DFT results

Compound, Space group, Method, Remark, Result
SnGeSi₄, "Imm2, No. 44", DFT-PBEsol, -, unit cell volume 271.0 Å³; number of formula units Z 2
nickel disilicide, "Fm-3m, No. 225", DFT-PBE, -, conventional cell volume (12 atoms) 161.3 Å³
16H polytype of CdI2, P63mc, DFT (LDA), -, unit cell volume 821.1 Å³; number of atoms in the cell 24
Nb₄N₅, "I4/m, No. 87", DFT-PBEsol, -, cell volume (18 atoms) 198.6 Å³; volume per atom 11.03 Å³
NaLi₂Y₃S₆, "C2/m, No. 12", r²SCAN+SOC, -, unit cell volume (24 atoms) 509.6 Å³
Bi₂SO₅, "P1, No. 1", vdW-DF-cx, -, unit cell volume 109.3 Å³; number of formula units Z 1
CsPd₂P₂, "I4/mmm, No. 139", DFT-r2SCAN, -, unit cell volume 243.0 Å³; number of formula units Z 2; volume per atom 24.30 Å³
CaRhBi, "Pnma, No. 62", DFT-PBEsol, -, unit cell volume (12 atoms) 270.2 Å³
C10H11ClN2OS, P-1, r²SCAN+rVV10, -, conventional cell volume 534.6 Å³; number of formula units Z 2; volume per atom 10.28 Å³
PtCu, "Pm-3m, No. 221", MEAM (force field), -, cell volume V (2 atoms) 25.71 Å³
strontium digermanide, "P-3m1, No. 164", DFT-HSE06, -, volume of the conventional unit cell (3 atoms) 76.47 Å³
CsMgBi, "P4/nmm, No. 129", PET-MAD-S 1.6 (machine-learned potential), -, cell volume 230.4 Å³; number of formula units Z 2
CuInSi₂O₆, "R32, No. 155", SevenNet-0 (machine-learned potential), -, volume of the conventional unit cell (hexagonal axes) 272.7 Å³; number of atoms in the cell 30; volume per atom 9.089 Å³
Sr₈Bi₆PaSbO₂₄, "P-1, No. 2", DFT-HSE06, -, unit-cell volume 615.2 Å³; number of atoms in the cell 40
NbMoIr₃Co₃, "Amm2, No. 38", DFT-PBEsol, -, volume of the unit cell (Z = 2) 209.6 Å³; volume per atom 13.10 Å³
BeZn₂Ge₃As₆, "C2, No. 5", DFT-PBEsol, -, unit cell volume 513.1 Å³; number of formula units Z 2; volume per atom 21.38 Å³
Bi3SbSeTe5, Cm, PBE+D3(BJ), -, unit cell volume (20 atoms) 644.8 Å³
Zr₂SeS₂, "Immm, No. 71", DFT-r2SCAN, -, volume of the conventional unit cell (Z = 2) 215.5 Å³
SrIrZn₂, "R-3m, No. 166", DFT-PBEsol, -, "unit cell volume (hexagonal axes, Z = 3) 252.6 Å³"
ZrTiSi4, F222, SevenNet-l3i5 (machine-learned potential), -, cell volume V 368.1 Å³; number of formula units Z 4
Sc8Ge3Te4S, R-3m, DFT-r2SCAN, -, unit cell volume (hexagonal axes) 1098 Å³; number of formula units Z 3; volume per atom 22.87 Å³
Cu₂Ni₃Se₈, "R-3m, No. 166", r²SCAN+rVV10, -, volume of the unit cell (hexagonal axes) 717.2 Å³; number of formula units Z 3
Mn₂VCo₄Ga, "Amm2, No. 38", SevenNet-l3i5 (machine-learned potential), doubtful: it relaxed to a cell whose proportions differ from the given one's by over 8%, unit-cell volume 368.1 Å³; number of atoms in the cell 32
monoclinic hafnium dioxide, "P2₁/c, No. 14", AM05, -, unit cell volume (Z = 4) 136.6 Å³; volume per atom 11.38 Å³